Q: What does vdW-DF3-opt2 give for Rh2AgGe (space group Fm-3m, #225)?
A: The heat of formation is -0.14 eV/atom.

Task: estimate the hybrid DFT (HSE06) result for Pb2TeBr2 (space group R-3m).
Answer: theoretical band gap 2.28 eV

Q: What does optB88-vdW give for WFeCoSi (space group F-43m, #216) (remark: without LO-TO splitting)?
A: The maximum zone-center phonon frequency (no LO-TO splitting) is 277 1/cm.

Q: What does DFT (r2SCAN) give for Cu4Au2Al (space group I4/mmm, #139)?
A: The ħω_p is 6.26 eV, the Fermi velocity v_F (rms) is 8.89 ×10⁵ m/s, the ρ_0 × λ is 11.7 ×10⁻¹⁶ Ω m², the minimum plasma frequency is 5.90 eV, the largest principal value of ω_p is 6.43 eV and the ρ × λ (best axis) is 11.3 ×10⁻¹⁶ Ω m².

Task: estimate the r2SCAN with HSE06 band edges result for a cobalt substitutional on gallium (Co_Ga) in orthorhombic AgGaS2 (in the growth environment that most promotes this defect).
Answer: formation energy for E_F in the middle of the band gap 0.48 eV

Q: What does r2SCAN with spin–orbit coupling give for Cu2TiTe3 (space group C2/m, #12) (remark: The undoped crystal's own electrons and holes change the coefficient by 10 μV/K or more up to 10²⁰ per cm³ at 300 K, up to 10²⁰ at 600 K and up to 10²⁰ at 900 K, and the second set's often at heavier doping and lower temperature too. Those values hang on the overlap, and on giving electrons and holes the same relaxation time. r2SCAN can close a real gap)?
A: The σ/τ (undoped, 300 K) is 2.6 ×10¹⁸ per Ω m s, the σ/τ (undoped, 600 K) is 6.4 ×10¹⁸ per Ω m s and the σ/τ (undoped, 900 K) is 10 ×10¹⁸ per Ω m s.

Task: estimate the DFT (r2SCAN) result for TiZrN2 (space group C2/m, #12) (under uniaxial strain of +1.6% in the [010] direction).
Answer: volume per atom 10.9 A^3/atom

Q: What does DFT (r2SCAN) give for Pd2In (space group Pnma, #62)?
A: The superconducting critical temperature T_c at μ* = 0.10 is 0.00 K and the superconducting critical temperature T_c at μ* = 0.16 is 0.00 K.

Task: estimate the DFT (r2SCAN) result for the (10-1) surface of V8MoCr2 (space group C2/m).
Answer: surface energy 2.68 J m-2

Task: estimate the r2SCAN+rVV10 result for electron self-trapping in 2H-WSe2 (space group P6_3/mmc, #194) (remark: no self-trapped carrier was found).
Answer: self-trapping energy 0.00 eV

Task: estimate the DFT (r2SCAN) result for Sc2ZrTiN4 (space group P2/m).
Answer: L* value 53, redness (a*) 36, CIELAB yellow-blue coordinate b* 9 and C* (CIELAB color) 38

Q: What does SCAN+rVV10 give for La4Zr3TiSi4 (space group I-42m, #121)?
A: The volume per atom is 24.2 A^3/atom.

Task: estimate the hybrid DFT (HSE06) result for BaCuInF7 (space group C2/c, #15).
Answer: high-frequency relative permittivity 2.34, real part of the refractive index 1.53, linear birefringence 0.064, below-bandgap Fresnel reflectance 0.044 and electronic dipole polarizability 10.5 Å³ per formula unit

Task: estimate the DFT (r2SCAN) result for OsGa3 (space group P42/mnm) (+2.4% biaxial strain in the (001) plane).
Answer: volume per atom 18.2 A^3/atom

Q: What does hybrid DFT (HSE06) give for Ni4Pt3 (space group Immm, #71)?
A: The theoretical band gap is 0.00 eV.

Q: What does DFT (r2SCAN) give for InAlN2 (space group Pmc21) (at 600 K)?
A: The lattice thermal conductivity κ_L in the a direction is 39 W/(m·K), the κ_lat (b axis) is 24 W/(m·K) and the c-axis phonon thermal conductivity k_ph is 25 W/(m·K).

Task: estimate the DFT (r2SCAN) result for Zr5NbZn4 (space group P4/mmm, #123).
Answer: interband imaginary permittivity ε″ at 3 eV 16 and interband imaginary permittivity ε″ at 5 eV 8.2

Q: What does DFT (r2SCAN) give for MgZn2Sb2 (space group P-3m1, #164)?
A: The heat of formation is -0.19 eV/atom.

Q: What does DFT (r2SCAN) give for HfV4Mo (space group F-43m, #216) (remark: metallic, and in good metals electrons carry most of the heat)?
A: The K/G is 7.38, the longitudinal sound velocity is 5.01 km s⁻¹, the speed of sound (transverse waves) is 1.70 km s⁻¹, the mean sound velocity v_m is 1.93 km s⁻¹, the T_Debye is 233 K and the minimum lattice thermal conductivity is 0.77 W/(m·K).

Task: estimate the derived from HSE06, and from the study of self-trapping (r2SCAN, with the carrier's self-interaction removed), with any spin-orbit correction result for GeSiO4 (space group P3_121, #152).
Answer: theoretical electron polaron level relative to the valence band maximum, with any spin-orbit correction to E_g 3.81 eV

Q: What does DFT (r2SCAN) give for CuPSe (space group Pnma, #62)?
A: The interband imaginary permittivity ε″ at 3 eV is 9.9 and the interband imaginary permittivity ε″ at 5 eV is 6.7.

Q: What does r2SCAN+rVV10 give for Cu(AsF6)2 (space group P-1)?
A: The elastic constant C24 is 2.3 GPa, the elastic constant C25 is -0.6 GPa, the elastic constant C26 is 10.1 GPa, the elastic constant C34 is 1.6 GPa, the elastic constant C35 is 1.0 GPa and the elastic constant C36 is -2.9 GPa.

Task: estimate the DFT (r2SCAN) result for delta-Pd2Al3.
Answer: Pd RMS displacement per axis at 298 K 0.068 angstrom and Al RMS displacement per axis at 298 K 0.082 angstrom

Q: What does r2SCAN+rVV10 give for Ba4PuCl10 (space group I4/m, #87)?
A: The energy above the convex hull is 29 meV atom⁻¹, the cohesive energy is 4.58 eV/atom, the theoretical density is 4.08 g/cm^3 and the ΔE_f with SOC is -2.820 eV/atom.